According to GGA-PBEsol, zinc blende MnTe (remark: not the ground state) has a net moment of 4.85 μB/formula unit.
According to GGA-PBEsol, orthorhombic MnCo3Ga2 (Cmmm) (remark: other calculations of this phase find no net moment) has a net moment of 4.26 μB/formula unit.
According to r²SCAN, cubic Eu3CdO (Pm-3m) has a net moment of 22.57 μB/formula unit.
According to DFT-LDA, CdCl2-type CoCl2 (R-3m) (remark: other calculations of this phase find no net moment) has a net moment of 3.0 μB/formula unit.
At the r²SCAN level, cubic antiperovskite Mg3AsN shows a net moment of 0.00 μB/formula unit.
According to r2SCAN+U, monoclinic Na2MoF6 (C2/m) (remark: the magnetic order is undecided) has a net moment of 2.00 μB/formula unit.
According to HSE, tetragonal LiInSn2N4 (I-42m) has a net moment of 0.00 μB/formula unit.
At the MS1 level, rhombohedral TaNbRuCo3 (R3m) (remark: another spin order may be lower) shows a net moment of 4.35 μB/formula unit.
According to r²SCAN, tetragonal AgBiCu2F8 (I422) has a net moment of 0.00 μB/formula unit.
At the r²SCAN level, trigonal Ni2Ga2Si (P-3m1) shows a net moment of 0.00 μB/formula unit.
At the r²SCAN level, rhombohedral NbW8Cr (R3m) shows a net moment of 0.00 μB/formula unit.
At the r2SCAN+U level, LaYNi2O6 (R3) shows a net moment of 2.0 μB/formula unit.
At the rev-vdW-DF2 level, monoclinic V3ZrS3Se5 (Cm) (remark: another spin order may be lower) shows a net moment of 2.45 μB/formula unit.
At the r²SCAN level, hexagonal KLi2Sb (P6_3/mmc) shows a net moment of 0.00 μB/formula unit.
According to r²SCAN, full-Heusler Co2FeAl has a net moment of 5.02 μB/formula unit.
At the WC level, tetragonal MnAu4Mg3 (I4/mmm) (remark: another spin order may be lower) shows a net moment of 4.04 μB/formula unit.
At the r²SCAN level, tetragonal Ti4NbNi4P4 (I4/m) shows a net moment of 0.00 μB/formula unit.
At the r²SCAN level, cubic NiAgCd2 (Fm-3m) shows a net moment of 0.00 μB/formula unit.
According to r2SCAN+rVV10, orthorhombic LiCuS (Cmme) has a net moment of 0.00 μB/formula unit.
According to r2SCAN+rVV10, monoclinic Ge4Te3Se (P2/c) has a net moment of 0.00 μB/formula unit.
According to PBEsol+SOC, tetragonal URu2Si2 (I4/mmm) (remark: not the ground state) has a net moment of 0.00 μB/formula unit.
According to r²SCAN, rhombohedral NaCrSe2 (R-3m) has a net moment of 3.0 μB/formula unit.
According to MS2, Ti2CrCN2 (P-3m1) (remark: another spin order may be lower) has a net moment of 2.55 μB/formula unit.
According to r2SCAN+rVV10, NaBaSb (Pnma) has a net moment of 0.00 μB/formula unit.